First-principles data

When wadeite-type Rb2SnSi3O9 (element: Si) is calculated with r2SCAN, initial state alone, the mean initial-state Si 2p3/2 core-level binding energy is 97.34 eV and the range of initial-state Si 2p3/2 binding energies across sites is 0.00 eV.